{"formula": "Al2BAs3", "sg": "I-4m2", "xc": "PET-OMAD-S+D3(BJ) (machine-learned potential)", "unit-cell volume [Å³]": 229.2, "number of atoms in the cell": 12}
{"formula": "NaCaRh4As4", "sg": "P4/mmm", "xc": "r²SCAN", "unit cell volume (Z = 1) [Å³]": 188.1}
{"formula": "IrAu", "sg": "Pm-3m", "xc": "PBEsol", "volume of the conventional unit cell (2 atoms) [Å³]": 30.96}
{"formula": "LaCdInGaAl4", "sg": "P4mm", "xc": "PET-OMAD-S (machine-learned potential)", "conventional cell volume [Å³]": 172.6, "number of formula units Z": 1}
{"formula": "TaW2N3", "sg": "R32", "xc": "PBEsol", "volume of the unit cell (hexagonal axes, 18 atoms) [Å³]": 184.3}
{"formula": "pre-perovskite PbTiO3", "xc": "SevenNet-0 (machine-learned potential)", "volume of the conventional unit cell (40 atoms) [Å³]": 615.1}
{"formula": "YAu3", "sg": "Pmmn", "xc": "optB86b-vdW", "cell volume (Z = 2) [Å³]": 157.4}
{"formula": "Hg4Se3Te", "sg": "Cm", "xc": "LAK", "volume of the unit cell (16 atoms) [Å³]": 529.1}
{"formula": "Ge2As2Te5", "sg": "P-3m1", "xc": "LDA", "unit cell volume (9 atoms) [Å³]": 231.6}
{"formula": "TaAl", "sg": "P4/mmm", "xc": "PET-OMAD-S (machine-learned potential)", "conventional cell volume [Å³]": 32.62, "number of formula units Z": 1}
{"formula": "LuTaSe4", "sg": "P2/c", "xc": "MACE-MPA-0 (machine-learned potential)", "unit cell volume (Z = 2) [Å³]": 292.4}
{"formula": "Ti6N", "sg": "P-31m", "xc": "SCAN", "volume of the unit cell [Å³]": 106.9, "number of atoms in the cell": 7}
{"formula": "V5Pt3", "sg": "P-4m2", "xc": "PBEsol", "cell volume V (8 atoms) [Å³]": 109.8, "volume per atom [Å³]": 13.73}
{"formula": "Li2HgSiTe4", "sg": "I-42m", "xc": "r2SCAN+rVV10", "unit cell volume [Å³]": 480.3, "number of formula units Z": 2}
{"formula": "InGa3As2Sb2", "sg": "Pm", "xc": "r²SCAN", "unit cell volume [Å³]": 217.2, "number of atoms in the cell": 8}
{"formula": "InAlPAs", "sg": "Pmm2", "xc": "PW91", "unit cell volume (4 atoms) [Å³]": 99.27, "volume per atom [Å³]": 24.82}
{"formula": "In3Al2P2Sb3", "sg": "R3m", "xc": "GAM", "conventional cell volume (hexagonal axes) [Å³]": 914.9, "number of atoms in the cell": 30}
{"formula": "Cu8Sb", "sg": "I4/mmm", "xc": "r2SCAN+SOC", "unit cell volume [Å³]": 228.5, "number of atoms in the cell": 18}
{"formula": "Ti2Zr2S7Se", "sg": "P3m1", "xc": "PET-OMat-S+D3(BJ) (machine-learned potential)", "volume of the conventional unit cell [Å³]": 243.7, "number of atoms in the cell": 12}
{"formula": "Al3N2P", "sg": "P3m1", "xc": "r²SCAN", "conventional cell volume [Å³]": 159.1, "number of atoms in the cell": 12, "volume per atom [Å³]": 13.26}
{"formula": "Fe7Co", "sg": "I4/mmm", "xc": "SevenNet-0 (machine-learned potential)", "volume of the unit cell [Å³]": 182.4, "number of formula units Z": 2}
{"formula": "SbGa3Al2N6", "sg": "P3m1", "xc": "PBEsol", "cell volume V [Å³]": 143.1, "number of atoms in the cell": 12}
{"formula": "CdAuSb", "sg": "P4/nmm", "xc": "LDA", "cell volume V [Å³]": 142.9, "number of formula units Z": 2}
{"formula": "Ti2Si", "sg": "P-62m", "xc": "PBEsol", "cell volume V [Å³]": 138.0, "number of formula units Z": 3}